Simulation summary

Crystal  Symmetry  System  Theory  n-type carrier mobility at room temperature computed with AMSET [cm2/V·s]  AMSET electron mobility along the second-best axis at room temperature [cm2/V·s]  Fröhlich scattering fraction for electrons in the impurity-free crystal at room temperature [%]  Polar optical phonon scattering rate of electrons in the pure crystal at room temperature [per ps]  Electron drift mobility μ computed using AMSET at a carrier density of 10¹⁹ cm⁻³ and 300 K [cm2/V·s]  AMSET n-type conductivity at room temperature for n = 10¹⁹ cm⁻³ [S/cm]
ZnMg₃Sb₄  P2₁  temperature: 300, bands: hse06, carriers: electrons, doping: 19  AMSET without the carriers' screening of phonons (r2SCAN's bands fitted to HSE06's, with spin-orbit coupling)  272  297  97  20.8  197  315
CO₂  P4₂/mnm  temperature: 300, bands: hse06, carriers: electrons, doping: 19  AMSET (r2SCAN's bands fitted to HSE06's, with spin-orbit coupling)  81  85  88  27.1  20  32